DFT results

Ba3Bi2FeO9 (No. 164) | r2SCAN+U | elastic constant (C11) 234 GPa | elastic constant (C12) 84.2 GPa | elastic constant (C13) 82.2 GPa | elastic constant (C33) 235 GPa | elastic constant (C44) 75.5 GPa | elastic constant (C14) 0.4 GPa
BaMg2Ag2Sn2 (No. 166) | DFT-r2SCAN | elastic constant (C11) 103 GPa | elastic constant (C12) 27.8 GPa | elastic constant (C13) 21.5 GPa | elastic constant (C33) 79.0 GPa | elastic constant (C44) 21.2 GPa | elastic constant (C14) 14.1 GPa
strontium pyroantimonate (No. 74) | DFT-r2SCAN | elastic constant (C44) 95.7 GPa | elastic constant (C55) 73.3 GPa | elastic constant (C66) 108 GPa
AgZn2F5 (No. 63) | DFT-r2SCAN | elastic constant (C44) 14.8 GPa | elastic constant (C55) 25.8 GPa | elastic constant (C66) 17.1 GPa
FeTa2S6 (Cm) | r2SCAN+rVV10 | elastic constant (C44) 9.8 GPa | elastic constant (C55) 12.6 GPa | elastic constant (C66) 60.9 GPa | elastic constant (C15) -2.2 GPa | elastic constant (C25) 2.5 GPa | elastic constant (C35) -0.1 GPa
antifluorite dirubidium telluride | r2SCAN+rVV10 | elastic constant (C11) 20.9 GPa | elastic constant (C12) 9.7 GPa | elastic constant (C44) 5.1 GPa
double perovskite La2CoIrO6 | r2SCAN+U | elastic constant (C11) 221 GPa | elastic constant (C12) 157 GPa | elastic constant (C13) 129 GPa | elastic constant (C22) 202 GPa | elastic constant (C23) 140 GPa | elastic constant (C33) 268 GPa
Ca3MoO6 (No. 14) | DFT-r2SCAN | elastic constant (C11) 216 GPa | elastic constant (C12) 101 GPa | elastic constant (C13) 75.7 GPa | elastic constant (C22) 242 GPa | elastic constant (C23) 74.0 GPa | elastic constant (C33) 218 GPa
C6H15NO8 (No. 4) | r2SCAN+rVV10 | elastic constant (C46) 1.8 GPa
caesium hexafluoroarsenate (No. 148) | DFT-r2SCAN | elastic constant (C11) 29.9 GPa | elastic constant (C12) 8.9 GPa | elastic constant (C13) 5.7 GPa | elastic constant (C33) 36.6 GPa | elastic constant (C44) 2.6 GPa | elastic constant (C14) 0.6 GPa
AgAu4 (No. 87) | DFT-r2SCAN | elastic constant (C16) -9.7 GPa
CaInF5 (C2/c) | DFT-r2SCAN | elastic constant (C44) 24.7 GPa | elastic constant (C55) 54.4 GPa | elastic constant (C66) 11.6 GPa | elastic constant (C15) 56.9 GPa | elastic constant (C25) -19.8 GPa | elastic constant (C35) -18.1 GPa
LaCo9Si4 (No. 140) | DFT-r2SCAN | elastic constant (C11) 285 GPa | elastic constant (C12) 189 GPa | elastic constant (C13) 113 GPa | elastic constant (C33) 322 GPa | elastic constant (C44) 81.7 GPa | elastic constant (C66) 81.5 GPa
HfNb2Mo (No. 71) | DFT-r2SCAN | elastic constant (C11) 267 GPa | elastic constant (C12) 123 GPa | elastic constant (C13) 117 GPa | elastic constant (C22) 231 GPa | elastic constant (C23) 133 GPa | elastic constant (C33) 264 GPa
CaV3Sb4 (No. 69) | DFT-r2SCAN | elastic constant (C44) 41.9 GPa | elastic constant (C55) 46.2 GPa | elastic constant (C66) 48.7 GPa
InTi4N3 (No. 194) | DFT-r2SCAN | elastic constant (C11) 412 GPa | elastic constant (C12) 103 GPa | elastic constant (C13) 111 GPa | elastic constant (C33) 359 GPa | elastic constant (C44) 139 GPa